SOGGA gives Ga2Al2N3P (Cm, #8) a conventional cell volume (16 atoms) of 207.1 Å³.
DFT (r2SCAN) gives Zr2ScFe2Cu (I4mm, #107) a cell volume V of 385.6 Å³ and a number of formula units Z of 4.
DFT-PBE predicts that ullmannite (NiSbS) has a unit cell volume of 211.6 Å³ and a number of formula units Z of 4.
MS-PBEl gives CdGaPTe (R3m) a cell volume V (hexagonal axes, 12 atoms) of 325.4 Å³.
DFT-PBEsol predicts that Ge3Si (P3m1, #156) has a unit cell volume of 177.1 Å³, a number of atoms in the cell of 8 and a volume per atom of 22.14 Å³.
DFT (r2SCAN) predicts that BaPd(IO3)4 (P1, #1) has a unit-cell volume of 304.2 Å³ and a number of formula units Z of 1.
DFT (r2SCAN) predicts that Mg3BN3 (P63/m, #176) has a cell volume V (Z = 2) of 179.1 Å³.
DFT-PBEsol predicts that Pd6Si2Ge (P-6, #174) has a unit cell volume of 127.9 Å³, a number of atoms in the cell of 9 and a volume per atom of 14.21 Å³.
HISS predicts that Pt3Au5 (R-3m, #166) has a conventional cell volume (hexagonal axes, Z = 3) of 395.4 Å³.
SevenNet-l3i5 (machine-learned potential) predicts that double perovskite Cs2AgInBr6 (Fm-3m, #225) has a conventional cell volume of 1415 Å³ and a number of formula units Z of 4.
WC predicts that Sb3Se2 (R-3m, #166) has a volume of the unit cell (hexagonal axes, 15 atoms) of 416.5 Å³.
CHGNet 0.3.0+D3(BJ) (machine-learned potential) gives SrCaNi4F12 (C2/m, #12) a conventional cell volume of 484.0 Å³ and a number of atoms in the cell of 36.